Computed values

## (001) LuNiO3 surface (No. 74), terminated by half a plane of Lu over half a plane of O, O, half a plane of Lu and 2 Ni
r²SCAN results
directionally averaged tensile surface stress: 1.3 N/m

## SbTe3 (Pmmm)
r²SCAN+rVV10 results
closest Sb–Sb contact distance: 3.06 Å
closest Te–Te contact distance: 3.06 Å

## rock salt DyBi
r²SCAN+rVV10 results
unscreened plasma frequency: 2.42 eV
Fermi-surface rms average of v_F: 7.68 ×10⁵ m/s
ρ·λ: 66.0 ×10⁻¹⁶ Ω m²

## Sc4In3Sn (No. 25)
r²SCAN results
V/N: 24.1 Å^3/atom